cubic Na₃CeF₈ (space group No. 221) / DFT (r2SCAN) / intraband plasma frequency 1.29 eV / root-mean-square Fermi velocity 1.14 ×10⁵ m/s / ρ_0λ product 35.5 ×10⁻¹⁶ Ω m² / charge-current spin polarization P_j -100 %
tetragonal KBaHI₂ (space group No. 129) / r²SCAN with spin–orbit coupling / spin splitting ΔE_VB 0.00 meV / linear spin-splitting coefficient for holes 0.00 eV Å / spin splitting of the conduction band 0.00 meV / k-linear conduction-band spin-splitting coefficient 0.00 eV Å
monoclinic Bi₂CoRhO₆ (space group No. 14) / r²SCAN+U / modulus of the cobalt nuclear quadrupole coupling e²Qq/h 102 MHz / highest Co NQR frequency 21.8 MHz / EFG tensor eigenvalue V_zz for Rh -2.67 ×10²¹ V/m² / η_Q(Rh) 0.73
orthorhombic CeNiGe₂ (space group No. 63) / DFT (r2SCAN) / density of states at the Fermi energy 0.71 per eV per atom
hexagonal Ti₂CdC (space group No. 194) / DFT-PBEsol / formation energy from the elements -0.6 eV atom⁻¹
cubic NiPtAl₂ (space group No. 225) / rSCAN / N(E) within ~0.2 eV of E_F 0.370 states/eV per atom / mean Fermi speed 8.312 10⁵ m/s
hexagonal NbAs (space group No. 187) / DFT (r2SCAN) / ρ × λ (worst axis) 67.9 ×10⁻¹⁶ Ω m²
rhombohedral SrLaPS (space group No. 160) / r²SCAN+rVV10 / bulk/shear modulus ratio 1.57 / longitudinal speed of sound 5.16 km/s / transverse sound velocity 3.03 km/s / average sound velocity 3.36 km/s / Debye characteristic temperature 330 K / minimum lattice thermal conductivity κ_min 0.68 W/(m·K)
fcc Co(111) deposited on tetragonal PdHg(110) / r²SCAN+rVV10 / W_sep 2.85 J m⁻² / minimum distance across the interface d_min 2.56 angstrom / contact potential difference Φ(film) − Φ(substrate) 0.59 eV
tetragonal Ti₂Ni₂IrPdAl₂ (space group No. 115) / DFT (r2SCAN) / number of electrons in occupied 4d states per Pd atom 9.2 / centre of gravity of the occupied Pd 4d states with respect to the Fermi energy -4.46 eV / number of electrons in occupied 3p states per Al atom 2.6 / centre of gravity of the occupied Al 3p states with respect to the Fermi energy -3.89 eV
tetragonal Eu₂MnSi₂O₇ (space group No. 113) / PBEsol+U / high-frequency relative permittivity 3.25 / lattice contribution to the static dielectric constant 7.10 / refractive index (RI) 1.80 / n_max − n_min 0.010 / reflectance R (hν < E_g) 0.082 / electronic part of the polarisability (α_el) 17.4 Å³ per formula unit
CaSc2 (space group P4/nmm) / DFT (r2SCAN) / calcium 3d density of states at the Fermi energy per eV per calcium atom 0.46 / scandium 3d density of states at the Fermi energy per eV per scandium atom 0.97
trigonal Sr₆Rh₂Pd (space group No. 162) / DFT (r2SCAN) / optical reflectivity R at 450 nm 42 % / optical reflectivity R at 550 nm 47 % / optical reflectivity R at 633 nm 53 % / optical reflectivity R at 650 nm 54 %
tetragonal Cs₂PtBr₂Cl₄ (space group No. 139) / r²SCAN+rVV10 / conduction-band effective mass 0.70 m0
rhombohedral CsSbS₂ (space group No. 166) / DFT-PBEsol / lowest zone-centre optic mode frequency (negative when imaginary) 37.10 1/cm
rhombohedral Sb₂S₃ (space group No. 166) / HSE06 with spin–orbit coupling / undoped thermopower at 600 K with ∇T along a -302 μV K⁻¹ / undoped thermopower at 900 K with ∇T along a -185 μV K⁻¹ / intrinsic Seebeck coefficient along the c axis at 600 K 616 μV K⁻¹ / intrinsic Seebeck coefficient along the c axis at 900 K 556 μV K⁻¹